First-principles data

We ran r2SCAN+rVV10 on monoclinic Rb3AgAu2Bi2 [No. 12] and found that its magnetic moment is 0.00 μB/formula unit.

We ran rev-vdW-DF2 on monoclinic TaOI2 [No. 12] and found that its net magnetic moment per f.u. is 0.00 μ_B.

When Ba23Sr6NiO30 [P1] is calculated with PBE0 (remark: the magnetic order is undecided), the total magnetic moment per formula unit is 2.00 μB.

When triclinic CsNiF6 [No. 2] is calculated with r2SCAN+U, the magnetic moment is 5.00 μB per formula unit.

When trigonal BaCa2Br6 [No. 162] is calculated with r2SCAN+rVV10, the net magnetic moment per f.u. is 0.00 μ_B.

We ran r2SCAN meta-GGA on ReCo3P2 [Pmn21] and found that its magnetic moment is 0.00 μB/formula unit.

When orthorhombic CrTaO4 [No. 65] is calculated with GGA-PBE (remark: other calculations of this phase find no net moment), the total magnetic moment is 3.0 μB per formula unit.

We ran r2SCAN meta-GGA on monoclinic Pd2Ni3 [No. 6] (remark: another spin order may be lower) and found that its total magnetic moment is 3.09 μB per formula unit.

We ran r2SCAN meta-GGA on tetragonal SrZn2MoN4 [No. 92] and found that its total spin moment per formula unit is 0.00 μB.

We ran r2SCAN meta-GGA on TmZrN2 [R-3m] (remark: 4f moments left out) and found that its net magnetic moment is 0.00 μB/formula unit.

When rhombohedral Pt2NiAg [No. 166] is calculated with r2SCAN+rVV10 (remark: other calculations of this phase find no net moment), the magnetic moment is 1.5 μB per formula unit.

We ran r2SCAN meta-GGA on RhV2O6 [P42/mnm] and found that its total magnetic moment is 1.00 μB per formula unit.

When Cu2Mg2ZnO5 [C2/m] is calculated with r2SCAN meta-GGA, the magnetic moment is 0.00 μB/formula unit.

When cubic Sc2GeSe4 [No. 227] is calculated with r2SCAN+rVV10, the magnetic moment per formula unit is 0.00 μB.

We ran SCAN on RuFe2Pt [P4/mmm] (remark: not the ground state) and found that its magnetic moment is 7.81 μB per formula unit.

When RuNi4 [R-3m] is calculated with r2SCAN meta-GGA (remark: doubtful; another spin order may be lower), the total magnetic moment is 3.29 μB per formula unit.

When rhombohedral CrWCl6 [No. 148] is calculated with GGA-PBEsol (remark: not the ground state), the total magnetic moment is 1.39 μB per formula unit.

We ran r2SCAN+rVV10 on monoclinic CeBiBr6 [No. 12] and found that its total spin moment per formula unit is 0.00 μB.

We ran r2SCAN+SOC on HfVS2Se2 [P-3m1] (remark: another spin order may be lower) and found that its total spin moment is 1.06 μB/formula unit.

When CsCl-type ThN is calculated with r2SCAN meta-GGA, the total magnetic moment is 0.00 μB per formula unit.

When orthorhombic BiIrS [No. 29] is calculated with vdW-DF3-opt2, the net magnetic moment is 0.00 μB per formula unit.

When Nb3MoO8 [Cmmm] is calculated with GGA-PBEsol (remark: another spin order may be lower), the net moment per formula unit is 1.14 μB.

When monoclinic Fe4RhIr [No. 12] is calculated with r2SCAN meta-GGA, the total magnetic moment per formula unit is 14.01 μB.

When rhombohedral Ba4Cu3O6(SeO3) [No. 160] is calculated with r2SCAN+U, the magnetic moment per formula unit is 0.00 μB.